1. Y2NiPtSi4 in #38: r2SCAN meta-GGA CIE L* 75, a* (CIELAB colour) 0.00, b* value 4, chroma in the CIE L*a*b* colour space 4
2. Mg2NiPt in #225: r2SCAN meta-GGA CIE L* 84, a* (CIELAB colour) 2, b* value 6, chroma in the CIE L*a*b* colour space 6
3. Sc3Pd4P4 in #71: r2SCAN meta-GGA CIE L* 74, a* (CIELAB colour) 1, b* value 1, chroma in the CIE L*a*b* colour space 2
4. Y3Cu6Ga5 in #71: r2SCAN meta-GGA CIE L* 77, a* (CIELAB colour) 2, b* value 3, chroma in the CIE L*a*b* colour space 4
5. WPdPt6 in P4/mmm: r2SCAN meta-GGA CIE L* 87, a* (CIELAB colour) 1, b* value 1, chroma in the CIE L*a*b* colour space 2
6. La5PtGe2 in Pbam: r2SCAN meta-GGA CIE L* 76, a* (CIELAB colour) 0.00, b* value 5, chroma in the CIE L*a*b* colour space 5
7. SrPdAgSb2 in #119: r2SCAN+rVV10 CIE L* 71, a* (CIELAB colour) 4, b* value -4, chroma in the CIE L*a*b* colour space 6
8. HfV2H4 in I41/a: r2SCAN meta-GGA CIE L* 82, a* (CIELAB colour) -3, b* value 4, chroma in the CIE L*a*b* colour space 6
9. SrBi(BO3)2 in #15: r2SCAN meta-GGA CIE L* 43, a* (CIELAB colour) -6, b* value 3, chroma in the CIE L*a*b* colour space 6
10. BaSr2In9 in #166: r2SCAN meta-GGA CIE L* 87, a* (CIELAB colour) 0.00, b* value 3, chroma in the CIE L*a*b* colour space 3
11. MgPt3Zn2 in #123: r2SCAN meta-GGA CIE L* 81, a* (CIELAB colour) 0.00, b* value 5, chroma in the CIE L*a*b* colour space 5
12. Y3Mg7Ru in P63/mmc: r2SCAN meta-GGA CIE L* 85, a* (CIELAB colour) 1, b* value 4, chroma in the CIE L*a*b* colour space 4
13. Cs3In2I7 in #139: r2SCAN+rVV10 CIE L* 41, a* (CIELAB colour) -4, b* value -2, chroma in the CIE L*a*b* colour space 5
14. MgNiRh4Ga2 in #123: r2SCAN meta-GGA CIE L* 80, a* (CIELAB colour) 0.00, b* value 2, chroma in the CIE L*a*b* colour space 2
15. Ba2MgSbO6 in #225: r2SCAN meta-GGA CIE L* 25, a* (CIELAB colour) -5, b* value -11, chroma in the CIE L*a*b* colour space 12
16. V15Ru in #221: r2SCAN meta-GGA CIE L* 79, a* (CIELAB colour) -1, b* value 2, chroma in the CIE L*a*b* colour space 2